{"formula": "MnSrBaS3", "sg": "Pnma, no. 62", "xc": "r²SCAN+rVV10", "energy above the convex hull [meV/atom]": 12, "cohesive energy [eV atom⁻¹]": 4.84, "ρ [g/cc]": 4.11}
{"formula": "SnGeTeS", "sg": "R3m", "xc": "HSE06+D3", "V/N [A^3/atom]": 25.8}
{"formula": "MnCr5Si2", "sg": "P-4m2, no. 115", "xc": "r2SCAN meta-GGA", "R(450 nm) [%]": 59, "R(550 nm) [%]": 59, "R(633 nm) [%]": 61, "R(650 nm) [%]": 61}
{"formula": "Sr-terminated SrHfO3(101) (orthorhombic perovskite structure)/Au(111) interface", "xc": "r²SCAN+rVV10", "interfacial distance [angstrom]": 2.57}
{"formula": "Pd4MoTi5", "sg": "P4/mmm, no. 123", "xc": "r2SCAN meta-GGA", "shortest Ti–Pd bond length [angstrom]": 2.70, "shortest Ti–Mo bond length [angstrom]": 2.71}
{"formula": "RuCa3O6", "sg": "R-3, no. 148", "case": "T = 300 K", "xc": "r2SCAN meta-GGA", "remark": "metallic, and in good metals electrons carry most of the heat; the lattice part leaves out scattering by electrons, so may be too high", "a-axis κ_ph within one 100 nm crystallite [W m-1 K-1]": 4.3, "phonon thermal conductivity in the b direction inside one 100 nm grain [W m-1 K-1]": 4.3, "c-axis lattice thermal conductivity of a single 100 nm grain [W m-1 K-1]": 3.5}
{"formula": "AuLa3GeS7", "sg": "P63, no. 173", "xc": "r2SCAN meta-GGA", "remark": "signs depend on the cell's orientation", "r33 (electronic contribution) [pm/V]": 0.02, "r51 (electronic contribution) [pm/V]": -0.57, "r13 (electronic contribution) [pm/V]": -0.56, "r41 (electronic contribution) [pm/V]": 0.00}
{"formula": "indium trifluoride (InF3)", "sg": "Cmcm, no. 63", "xc": "r2SCAN meta-GGA", "average In Bader charge [e]": 2.25, "average F Bader charge [e]": -0.75}
{"formula": "strontium tellurate (SrTeO4)", "sg": "Pbcn, no. 60", "case": "fluorine incorporated on the oxygen sublattice (FO), 8d site (0.21, 0.33, 0.13)", "xc": "HSE06 hybrid DFT", "transition level (+1/-1) above E_v [eV]": 2.90, "transition level (+1/-1) below E_c [eV]": 1.42}
{"formula": "BaFe2AsP", "sg": "I4mm", "xc": "r2SCAN meta-GGA", "occupation n_4p per As atom": 4.4, "E_F-referenced center of mass of the occupied As 4p partial DOS [eV]": -3.31, "occupation n_3p per P atom": 4.3, "E_F-referenced center of mass of the occupied P 3p partial DOS [eV]": -3.58}
{"formula": "γ-TiAl", "sg": "P4/mmm", "case": "-3% uniaxial strain along [001], other dimensions held", "xc": "PET-MAD-S 1.6 (machine-learned potential)", "lowest zone-center optical phonon frequency (negative if imaginary) [cm⁻¹]": 302.4}
{"formula": "GaMgON", "sg": "Pca21, no. 29", "xc": "HSE06 hybrid DFT", "calculated direct band gap [eV]": 3.44, "ρ [g/cc]": 4.39, "energy above the convex hull of competing phases [meV/atom]": 121}
{"formula": "R3c LiTaO3(11-20) on Ia-3 Gd2O3(110)", "xc": "r²SCAN+rVV10", "work of separation [J m⁻²]": 2.19, "shortest film–substrate distance [angstrom]": 1.93, "interface dipole [eV]": 1.59}
{"formula": "magnesium tetraboride (MgB4)", "sg": "Pnma, no. 62", "case": "(101) surface", "xc": "r2SCAN meta-GGA", "surface formation energy [J m⁻²]": 2.10}
{"formula": "C4H8Cl2O", "sg": "C2/c", "xc": "r²SCAN+rVV10 shifted to the HSE06 gap", "static refractive index n(0)": 1.57, "ε_∞": 2.45, "n at 589 nm": 1.58, "long-wavelength Δn": 0.057, "Δn at 589 nm": 0.060, "Abbe no.": 59}
{"formula": "Sc3SiSe", "sg": "P21/m, no. 11", "xc": "r2SCAN meta-GGA", "resistivity–mean free path product along the worst axis [×10⁻¹⁶ Ω m²]": 29.3, "transport spin polarisation [%]": 1}
{"formula": "ordered Sn0.125Ge0.125Si0.75", "sg": "P3m1, no. 156", "xc": "HSE06 hybrid DFT", "lowest zone-center optical phonon frequency (negative if imaginary) [cm⁻¹]": 57.78}
{"formula": "glassy Si-N-H (17 at.% N and 16 at.% H, balance Si, ρ = 2.361 g/cm³)", "xc": "r²SCAN+rVV10", "remark": "a learned potential made the glass; this method failed its lab check; its conductivities tend to be low", "vibrational thermal conductivity at 600 K in the Allen–Feldman model [W m-1 K-1]": 0.770}
{"formula": "quicksilver (Hg)", "sg": "Cmmm, no. 65", "xc": "r2SCAN meta-GGA", "ε″ (interband, 3 eV)": 15, "ε″ (interband, 5 eV)": 1.9}
{"formula": "BaSn3O4", "sg": "P-62c", "xc": "r2SCAN meta-GGA", "remark": "without LO-TO splitting", "highest Γ-point phonon frequency [cm⁻¹]": 629}
{"formula": "PdLa2P2", "sg": "P63/mmc, no. 194", "case": "P = 1.5 GPa", "xc": "GGA-PBEsol", "V/N [A^3/atom]": 22.6}
{"formula": "AgCuAl2Te4", "sg": "I-4", "case": "Si on Al's site, site 2b at 0 0 0.5, in the growth that favours it most", "xc": "r²SCAN+rVV10 with HSE06 band edges", "remark": "further charges may be stable", "E_f(q = +1, E_F = E_VBM) [eV]": -0.14, "E_f(q = 0, E_F = E_VBM) [eV]": 1.23, "E_f(q = -1, E_F = E_VBM) [eV]": 2.55, "E_f(q = -2, E_F = E_VBM) [eV]": 4.97, "E_f(q = -3, E_F = E_VBM) [eV]": 7.54}
{"formula": "niobium(III) iodide (NbI3)", "sg": "C2/m, no. 12", "xc": "r²SCAN+rVV10", "E(VB) − E(VB−1) in the spin channel of the valence-band maximum [eV]": 0.00}
{"formula": "CrMnYO5", "sg": "P21/c, no. 14", "xc": "HSE06 hybrid DFT", "calculated band-gap energy [eV]": 1.71}
{"formula": "TiMoAlN", "sg": "P-3m1", "case": "Cl substituting for N (next to 6 Mo), 1 in 8", "xc": "r2SCAN meta-GGA", "a-axis length [angstrom]": 2.966, "c-axis length [angstrom]": 14.04, "⟨d_NN⟩ (dopant site, 6-fold coordination) [angstrom]": 2.463, "ΔV_atom/V_atom [%]": 4.155}
{"formula": "CaAl2Si3O10·3H2O", "sg": "Cc, no. 9", "xc": "r2SCAN meta-GGA", "energy above the convex hull [meV/atom]": 8, "cohesive energy [eV atom⁻¹]": 5.40, "ρ [g/cc]": 2.29, "lab value": "density = 2.3 g/cm³ (scolecite, approximate, natural mineral)"}
{"formula": "Zn2AuY3(11-20)", "sg": "P-3m1, no. 164", "case": "film 10.0 angstroms in thickness", "xc": "r2SCAN meta-GGA", "density of states within about 0.2 eV of the Fermi energy [states/eV per atom]": 0.640}
{"formula": "hafnon (hafnium(IV) silicate)", "case": "fluorine-vacancy pair (FO–VSi)", "xc": "HSE06 hybrid DFT", "remark": "the host may rearrange around F_O–v_Si(+2); a lower state of F_O–v_Si(+2) may be missing; F_O–v_Si can rearrange into a lower defect; v_Si(+2) can rearrange into a lower defect; the host may rearrange around v_Si(+2); v_Si can rearrange into a lower defect", "binding energy E_b (p-type limit, E_F = E_v, energy released on pairing) [eV]": 2.93}
{"formula": "G-type lanthanum pyrosilicate", "case": "T = 600 K", "xc": "r2SCAN meta-GGA", "cutoff frequency for 50% of the phonon heat transport [cm⁻¹]": 53, "cutoff frequency for 90% of the phonon heat transport [cm⁻¹]": 496}
{"formula": "Mg9W12(OH)2S24Cl16", "sg": "P3", "case": "N on S's site", "xc": "the study of a defect (r²SCAN+rVV10, against HSE06's band edges)", "defect formation energy E_f (E_F at midgap, most favorable chemical potentials) [eV]": 2.36}
{"formula": "Cd2HgS3", "sg": "Cmc21, no. 36", "xc": "r²SCAN+rVV10 and r²SCAN", "electron polaron coupling constant α": 0.529, "polaron binding energy for electrons [meV]": 16, "electron polaron mass [m₀]": 0.12, "Fröhlich α (holes)": 1.35, "hole polaron binding energy [meV]": 40, "effective longitudinal optical phonon frequency [meV]": 29}
{"formula": "NiCu2PS4", "sg": "I-4, no. 82", "xc": "r2SCAN meta-GGA", "Curie-Weiss temperature θ_CW [K]": -33}